LuIn3 (Pm-3m, cubic) | DFT (r2SCAN) | spectral reflectance R(λ) at 450 nm 70 % | spectral reflectance R(λ) at 550 nm 75 % | spectral reflectance R(λ) at 633 nm 72 % | spectral reflectance R(λ) at 650 nm 71 %